HSEsol predicts that the (010) surface of Sr3Al2Si2 (Immm, No. 71) (7.1 Å thick) has a density of states within about 0.2 eV of the Fermi level of 0.468 states/eV per atom.